Computed values

r2SCAN+rVV10 gives NpBi3Tl3S8 (#166) a splitting between the top valence band and the next same-spin band of 0.25 eV.